PBE predicts that Dy6NiSi2Se14 (#143) has a unit cell volume of 548.8 Å³, a number of formula units Z of 1 and a volume per atom of 23.86 Å³.